Compound	Space group	Theory	r.m.s. amplitude of vibration of sulfur parallel to the a axis at 298 K [Å]	Square root of the b-axis mean-square displacement of S at 298 K [Å]	r.m.s. amplitude of thermal vibration of S along the c-axis at T = 298 K [Å]
Tl₂SiS₃	P1̄, No. 2	r2SCAN+rVV10	0.168	0.159	0.143